First-principles data

Q: What does r2SCAN+rVV10 give for the (101) surface of InSbS3 in Pnma (ending in Sb over S and S)?
A: The energy of the lowest unoccupied surface state below the CBM is 0.93 eV and the isotropic part of the surface stress tensor (positive for tension) is 0.4 N/m.

Q: What does DFT (r2SCAN) give for tetragonal SrCuSF (100) in P4/nmm (terminated by SrCuSF over SrCuSF)?
A: The energy of the lowest unoccupied surface state below the CBM is 0.19 eV and the isotropic part of the surface stress tensor (positive for tension) is -0.5 N/m.